First-principles data

Task: estimate the DFT (r2SCAN) result for ZrSiO4 (I41/amd).
Answer: EST (electron) 0.57 eV and self-trapping energy EST of an electron polaron on a metal or metalloid atom 0.57 eV